First-principles data

* AgHfS4Sc (Imma, No. 74), temperature: 300 K: r2SCAN meta-GGA median free path (heat carriers) 46 nm, median speed (heat carriers) 2.0 km/s, median lifetime (heat carriers) 21 ps
* ordered In1.75Ga0.25O3 (C2/c, No. 15), temperature: 600 K: r2SCAN meta-GGA median free path (heat carriers) 41 nm, median speed (heat carriers) 3.0 km/s, median lifetime (heat carriers) 10 ps
* Ge4Zr5 (P41212, No. 92), temperature: 600 K: r2SCAN meta-GGA median free path (heat carriers) 20 nm, median speed (heat carriers) 3.1 km/s, median lifetime (heat carriers) 6.2 ps
* Mg2HfO4 (Fd-3m), at 300 K: r2SCAN meta-GGA median free path (heat carriers) 150 nm, median speed (heat carriers) 3.7 km/s, median lifetime (heat carriers) 33 ps
* Li7O6Sb (R3, No. 146), temperature: 300 K: r2SCAN meta-GGA median free path (heat carriers) 25 nm, median speed (heat carriers) 4.2 km/s, median lifetime (heat carriers) 6.2 ps
* CuGeInSe4 (I-4, No. 82), temperature: 300 K: r2SCAN+rVV10 median free path (heat carriers) 82 nm, median speed (heat carriers) 1.8 km/s, median lifetime (heat carriers) 37 ps
* Cr3MoSe8 (Pm, No. 6), temperature: 600 K: r2SCAN+rVV10 median free path (heat carriers) 43 nm, median speed (heat carriers) 2.6 km/s, median lifetime (heat carriers) 13 ps
* BaNiNpO6 (C2, No. 5), temperature: 300 K: r2SCAN+U median free path (heat carriers) 18 nm, median speed (heat carriers) 2.2 km/s, median lifetime (heat carriers) 7.9 ps
* CoGd7I12 (P1, No. 1), temperature: 300 K: r2SCAN+rVV10 median free path (heat carriers) 28 nm, median speed (heat carriers) 1.4 km/s, median lifetime (heat carriers) 18 ps
* Mg2ZnSe2S (Cmc21), at 600 K: r2SCAN meta-GGA median free path (heat carriers) 63 nm, median speed (heat carriers) 2.2 km/s, median lifetime (heat carriers) 26 ps
* CoMn2O6 (C2/m, No. 12), temperature: 600 K: r2SCAN+U+rVV10 median free path (heat carriers) 32 nm, median speed (heat carriers) 5.2 km/s, median lifetime (heat carriers) 6.3 ps
* Sc4Zr3O12 (P-1), at 300 K: r2SCAN meta-GGA median free path (heat carriers) 41 nm, median speed (heat carriers) 4.4 km/s, median lifetime (heat carriers) 8.1 ps
* magnesium metaborate (Pbcn, No. 60), temperature: 600 K: r2SCAN meta-GGA median free path (heat carriers) 2.1 nm, median speed (heat carriers) 4.5 km/s, median lifetime (heat carriers) 0.50 ps
* BaCuFO4P (P212121, No. 19), temperature: 300 K: r2SCAN meta-GGA median free path (heat carriers) 24 nm, median speed (heat carriers) 2.5 km/s, median lifetime (heat carriers) 8.1 ps
* InMgMnO4 (P4122, No. 91), temperature: 600 K: r2SCAN+U median free path (heat carriers) 72 nm, median speed (heat carriers) 3.5 km/s, median lifetime (heat carriers) 15 ps
* Gd3InO6 (R-3, No. 148), temperature: 300 K: r2SCAN meta-GGA median free path (heat carriers) 120 nm, median speed (heat carriers) 2.6 km/s, median lifetime (heat carriers) 39 ps
* CrMoF6 (R-3), at 300 K: r2SCAN+U median free path (heat carriers) 36 nm, median speed (heat carriers) 3.5 km/s, median lifetime (heat carriers) 9.6 ps
* C3NTi4 (Pm-3m, No. 221), temperature: 600 K: r2SCAN meta-GGA median free path (heat carriers) 28 nm, median speed (heat carriers) 5.3 km/s, median lifetime (heat carriers) 4.9 ps
* GaAl4P5 (Imm2), at 600 K: r2SCAN meta-GGA median free path (heat carriers) 130 nm, median speed (heat carriers) 3.8 km/s, median lifetime (heat carriers) 33 ps
* CuAu-I In0.5Al0.5As, temperature: 300 K: r2SCAN+rVV10 median free path (heat carriers) 200 nm, median speed (heat carriers) 2.3 km/s, median lifetime (heat carriers) 82 ps
* Cu3O2F2 (P21/c), at 300 K: r2SCAN meta-GGA median free path (heat carriers) 28 nm, median speed (heat carriers) 2.4 km/s, median lifetime (heat carriers) 9.2 ps
* barium aluminum borate difluoride (P-62c, No. 190), temperature: 300 K: r2SCAN meta-GGA median free path (heat carriers) 14 nm, median speed (heat carriers) 2.6 km/s, median lifetime (heat carriers) 6.0 ps
* RhSbSe (P213, No. 198), temperature: 600 K: r2SCAN meta-GGA median free path (heat carriers) 41 nm, median speed (heat carriers) 2.6 km/s, median lifetime (heat carriers) 15 ps
* P2Rb2Ti (Ibam, No. 72), temperature: 300 K: r2SCAN+rVV10 median free path (heat carriers) 9.0 nm, median speed (heat carriers) 2.6 km/s, median lifetime (heat carriers) 3.1 ps